Computed values

With DFT-r2SCAN, we obtain for the 155Gd Mössbauer parameters of Gd2CI (P63/mmc) a gadolinium isomer shift δ_IS (rel. to source in SmPd3 matrix) of 0.40 mm/s, a signed quadrupole coupling constant (QCC) of Gd of 4.91 mm/s, a gadolinium electric field gradient (V_zz) of 11.2 ×10²¹ V/m² and an asymmetry parameter of the electric field gradient at Gd of 0.00.